Formula, Space group, Method, Remark, Result
LiZnGa, P63/mmc, r2SCAN, -, "intermediate-to-maximum principal plasma frequency ratio 0.78; solar absorptance αs (flat surface) 27 %; T_vis (daylight, 10 nm thick film) 19 %; negative of the ratio of the real to the imaginary part of the permittivity at 300 nm 1.86; reflectivity at 300 nm 78 %; variation of reflectance R with polarisation at 300 nm 9 points"
Na2Zn9Al8, R-3m, r2SCAN, -, "intermediate-to-maximum principal plasma frequency ratio 1; solar absorptance αs (flat surface) 21 %; T_vis (daylight, 10 nm thick film) 11 %; negative of the ratio of the real to the imaginary part of the permittivity at 633 nm 0.83; reflectivity at 633 nm 78 %; variation of reflectance R with polarisation at 633 nm 6 points"
Hf2NbIn, P4/mmm, r2SCAN+rVV10, -, "intermediate-to-maximum principal plasma frequency ratio 1; solar absorptance αs (flat surface) 46 %; T_vis (daylight, 10 nm thick film) 27 %; negative of the ratio of the real to the imaginary part of the permittivity at 633 nm 0.00; reflectivity at 633 nm 48 %; variation of reflectance R with polarisation at 633 nm 9 points"
Ga3Bi, Pbcm, r2SCAN+rVV10, -, "intermediate-to-maximum principal plasma frequency ratio 0.59; solar absorptance αs (flat surface) 32 %; T_vis (daylight, 10 nm thick film) 12 %; negative of the ratio of the real to the imaginary part of the permittivity at 633 nm 0.22; reflectivity at 633 nm 68 %; variation of reflectance R with polarisation at 633 nm 24 points"
MgHf2N3, P63/mmc, r2SCAN, -, intermediate-to-maximum principal plasma frequency ratio 1; solar absorptance αs (flat surface) 61 %; negative of the ratio of the real to the imaginary part of the permittivity at 555 nm 0.00; reflectivity at 555 nm 12 %; variation of reflectance R with polarisation at 555 nm 6 points
HfTe5, Cmcm, r2SCAN, "only rough, in a semimetal", intermediate-to-maximum principal plasma frequency ratio 0.96
Hf3C2N, Immm, r2SCAN, -, "intermediate-to-maximum principal plasma frequency ratio 0.96; solar absorptance αs (flat surface) 50 %; T_vis (daylight, 200 nm thick film) 0.00 %; negative of the ratio of the real to the imaginary part of the permittivity at 555 nm 0.00; reflectivity at 555 nm 25 %; variation of reflectance R with polarisation at 555 nm 3 points"
SbTe2Se6, P-31m, r2SCAN+rVV10, -, "intermediate-to-maximum principal plasma frequency ratio 1; solar absorptance αs (flat surface) 50 %; T_vis (daylight, 10 nm thick film) 15 %; negative of the ratio of the real to the imaginary part of the permittivity at 633 nm 0.00; reflectivity at 633 nm 51 %; variation of reflectance R with polarisation at 633 nm 2 points"
TiTaRe2, Fm-3m, r2SCAN, -, "intermediate-to-maximum principal plasma frequency ratio 1; solar absorptance αs (flat surface) 42 %; T_vis (daylight, 10 nm thick film) 23 %; negative of the ratio of the real to the imaginary part of the permittivity at 633 nm 0.00; reflectivity at 633 nm 49 %; variation of reflectance R with polarisation at 633 nm 0 points"
SrScPt, P4/nmm, r2SCAN, -, "intermediate-to-maximum principal plasma frequency ratio 1; solar absorptance αs (flat surface) 49 %; T_vis (daylight, 10 nm thick film) 44 %; negative of the ratio of the real to the imaginary part of the permittivity at 633 nm 0.42; reflectivity at 633 nm 58 %; variation of reflectance R with polarisation at 633 nm 2 points"
RuAl6Ge2, P-62m, r2SCAN, -, "intermediate-to-maximum principal plasma frequency ratio 0.63; solar absorptance αs (flat surface) 41 %; T_vis (daylight, 10 nm thick film) 13 %; negative of the ratio of the real to the imaginary part of the permittivity at 633 nm 0.00; reflectivity at 633 nm 58 %; variation of reflectance R with polarisation at 633 nm 2 points"
Mg4Hg2Si, P4/mmm, r2SCAN, -, "intermediate-to-maximum principal plasma frequency ratio 1; solar absorptance αs (flat surface) 35 %; T_vis (daylight, 10 nm thick film) 17 %; negative of the ratio of the real to the imaginary part of the permittivity at 300 nm 1.34; reflectivity at 300 nm 70 %; variation of reflectance R with polarisation at 300 nm 14 points"
Mg3TiO4, Pm-3m, r2SCAN, -, "intermediate-to-maximum principal plasma frequency ratio 0.06; solar absorptance αs (flat surface) 68 %; T_vis (daylight, 10 nm thick film) 89 %; negative of the ratio of the real to the imaginary part of the permittivity at 633 nm 0.08; reflectivity at 633 nm 31 %; avg. imaginary dielectric constant from band-to-band transitions (800–2500 nm) 0.0"
ScTe3, Cmcm, r2SCAN+rVV10, -, "intermediate-to-maximum principal plasma frequency ratio 0.94; solar absorptance αs (flat surface) 42 %; T_vis (daylight, 10 nm thick film) 39 %; negative of the ratio of the real to the imaginary part of the permittivity at 1064 nm 1.90; reflectivity at 1064 nm 69 %; variation of reflectance R with polarisation at 1064 nm 60 points"
Pt6Si5, P21/m, r2SCAN, -, "intermediate-to-maximum principal plasma frequency ratio 0.59; solar absorptance αs (flat surface) 50 %; T_vis (daylight, 10 nm thick film) 23 %; negative of the ratio of the real to the imaginary part of the permittivity at 633 nm 0.00; reflectivity at 633 nm 49 %; variation of reflectance R with polarisation at 633 nm 5 points"